Calculated properties

DFT (r2SCAN) predicts that crystalline Mo3TaN4 in contact with a-HfO2 (remark: a learned potential made the glass) has a workfunction of the detached gate metal of 3.616 eV and an unrelaxed work of separation of 2.323 J m-2.
DFT (r2SCAN) predicts that CoRh in contact with a-ZrO2 (remark: a learned potential made the glass) has a workfunction of the detached gate metal of 4.724 eV and an unrelaxed work of separation of 2.119 J m-2.
DFT (r2SCAN) predicts that AlSi in contact with a-Al2O3 (remark: a learned potential made the glass) has a workfunction of the detached gate metal of 4.231 eV and an unrelaxed work of separation of 2.043 J m-2.
DFT (r2SCAN) predicts that Pt3Re on amorphous ZrO2 (remark: a learned potential made the glass) has a workfunction of the detached gate metal of 5.075 eV and an unrelaxed work of separation of 1.802 J m-2.
DFT (r2SCAN) gives crystalline MoNbN2 on amorphous HfSiO4 with 7 O/nm² between them (remark: a learned potential made the glass) a workfunction of the detached gate metal of 6.046 eV.